DFT results

Crystal & Space group & Functional & Result \\
\hline
AlBiSr$_{2}$Te$_{5}$ & No. 36 & r2SCAN+rVV10 & m$_{h}$* along a 0.41 m_e; hole effective mass along the c axis 0.48 m_e; m*$_{h}$,b 5.2 m_e \\
SnHgK$_{2}$Se$_{4}$ & No. 121 & r2SCAN+rVV10 & m$_{h}$ (∥ ab) 1.1 m_e; hole effective mass along the c axis 1.5 m_e \\
ZrLa$_{2}$N$_{2}$Te$_{2}$ & No. 139 & r2SCAN meta-GGA & m$_{h}$ (∥ ab) 0.47 m_e; hole effective mass along the c axis 0.52 m_e \\
MgSrI$_{4}$ & No. 10 & r2SCAN+rVV10 & effective hole mass along a direction tilted 2° from the normal to the b–c plane 0.43 m_e; hole band mass in a direction inclined at 2° to [001] 2.1 m_e; m*$_{h}$,b 3.1 m_e \\